crystal; symmetry; functional; remark; result
GaHfN; P3m1, #156; r2SCAN meta-GGA; -; conventional cell volume (Z = 4) 170.2 Å³
Si₃C; R-3m, #166; r2SCAN meta-GGA; -; "conventional cell volume (hexagonal axes) 355.9 Å³; number of formula units Z 6; volume per atom 14.83 Å³"
BiIrS₂; R-3m, #166; r2SCAN meta-GGA; -; conventional cell volume (hexagonal axes, 12 atoms) 266.3 Å³
SrIrCoO₆; P312, #149; DFT (PBEsol); -; "conventional cell volume 115.3 Å³; number of atoms in the cell 9"
Mg₂Zn₃CdO₆; P1, #1; WC; -; conventional cell volume (12 atoms) 150.9 Å³
YScSe₂; P4/mmm, #123; DFT (PBEsol); -; conventional cell volume (Z = 1) 86.11 Å³
LiMnBO₃; P-6, #174; DFT (PBE); -; "conventional cell volume 184.3 Å³; number of formula units Z 3"
NaCl-type ScS; -; revTPSS; -; "conventional cell volume 140.6 Å³; number of formula units Z 4"
VGe₂Sb; R3m, #160; DFT (PBEsol); -; conventional cell volume (hexagonal axes, Z = 3) 229.7 Å³
Y₆CrBi₂; P-62m, #189; r2SCAN+rVV10; -; "conventional cell volume 260.8 Å³; number of formula units Z 1; volume per atom 28.98 Å³"
CrMoO₆; P4mm, #99; DFT-LDA; doubtful: it relaxed to a cell whose proportions differ from the given one's by over 8%; conventional cell volume (Z = 1) 102.1 Å³
Na₅LiS₆; Amm2, #38; PET-OMat-S (machine-learned potential); -; "conventional cell volume (Z = 2) 527.6 Å³; volume per atom 21.98 Å³"
Au2Zn; Cmc21; rVV10; -; "conventional cell volume 216.1 Å³; number of atoms in the cell 12"
HgZn₃SeS₃; Pmm2, #25; HSE06 hybrid DFT; -; "conventional cell volume 176.9 Å³; number of formula units Z 1"
Al4P2BiAs; I-4; B3PW91; -; "conventional cell volume (Z = 2) 377.2 Å³; volume per atom 23.58 Å³"
BaPbAu₂Cl₄F₂; Cmm2, #35; r2SCAN meta-GGA; -; "conventional cell volume 486.6 Å³; number of formula units Z 2"
Ru₂TaSn; Fm-3m, #225; DFT (PBE); -; conventional cell volume (16 atoms) 261.0 Å³
LiAuF₂; R-3m, #166; SevenNet-l3i5+D3(BJ) (machine-learned potential); -; conventional cell volume (hexagonal axes, 12 atoms) 145.0 Å³
CdHgTe₂; P2₁/c, #14; PET-OMat-S+D3(BJ) (machine-learned potential); -; conventional cell volume (16 atoms) 516.6 Å³
LiRu6P4; P-6m2; DFT (PBE); -; "conventional cell volume 150.0 Å³; number of atoms in the cell 11; volume per atom 13.64 Å³"
HgAl2SeTe3; P1; vdW-DF-cx; -; "conventional cell volume 214.5 Å³; number of atoms in the cell 7; volume per atom 30.65 Å³"
β-NaS; -; DFT (PBE); -; "conventional cell volume 181.9 Å³; number of atoms in the cell 8"
PbZnH₄; P4/mmm, #123; MACE-MPA-0 (machine-learned potential); doubtful: it relaxed to a cell whose proportions differ from the given one's by over 8%; "conventional cell volume 66.61 Å³; number of formula units Z 1; volume per atom 11.10 Å³"
LaPt₂Au; P4/mmm, #123; HSE06 hybrid DFT; -; "conventional cell volume 77.67 Å³; number of atoms in the cell 4; volume per atom 19.42 Å³"